Computed values

compound & space group & case & theory & (+/0) CTL above the VBM [eV] & (+/0) CTL below the CBM [eV] & (0/−) CTL above the VBM [eV] & (0/−) CTL below the CBM [eV] \\
\hline
MgAu2F8 & P2_1/c, No. 14 & V_F center, 4e site (0.43, 0.7, 0.28) & r2SCAN with HSE06 band edges & 1.40 & 2.78 & 3.71 & 0.47 \\